Simulation summary

CsOH in Cmc2_1 by BEEF-vdW → calculated energy band gap 3.06 eV
Mg5S4Se in C2/m by DFT-PBEsol → incompressibility 75 GPa